GGA-PBEsol predicts that CdTiSeO₆ in P-31c, No. 163 has a unit-cell volume (18 atoms) of 207.8 Å³.
HSE predicts that Ba3Hf2TaNbO12 in Cm has a unit-cell volume of 552.1 Å³ and a number of formula units Z of 2.
PET-OMat-S+D3(BJ) (machine-learned potential) predicts that InScB2S6 in R-3 has a unit-cell volume (hexagonal axes) of 569.9 Å³, a number of atoms in the cell of 30 and a volume per atom of 19.00 Å³.
PET-MAD-S 1.6 (machine-learned potential) predicts that Ba₂Ag₈ZnHg in P-6m2, No. 187 has a unit-cell volume of 274.8 Å³, a number of formula units Z of 1 and a volume per atom of 22.90 Å³.
r²SCAN gives Ca5CAs2 in Pbam a unit-cell volume (16 atoms) of 383.8 Å³.
r2SCAN+rVV10 gives Rb₄Hf₂(O₂)F₁₀ in Pnnm, No. 58 a unit-cell volume (36 atoms) of 563.0 Å³.
r²SCAN predicts that LaYSbP in R3m, No. 160 has a unit-cell volume (hexagonal axes) of 344.9 Å³ and a number of atoms in the cell of 12.
MACE-MPA-0 (machine-learned potential) predicts that LaSn in Cmcm has a unit-cell volume of 257.4 Å³ and a number of atoms in the cell of 8.
r²SCAN predicts that Y2InBi3 in P-3m1 has a unit-cell volume (6 atoms) of 189.6 Å³.
r²SCAN predicts that CaPb2 in R-3m has a unit-cell volume (hexagonal axes, 9 atoms) of 306.2 Å³.
r2SCAN+D3 predicts that DyCuGe in P6₃mc, No. 186 has a unit-cell volume (Z = 2) of 109.8 Å³ and a volume per atom of 18.30 Å³.
r²SCAN gives Al₄TaNb₃O₁₆ in Immm, No. 71 a unit-cell volume (48 atoms) of 494.9 Å³.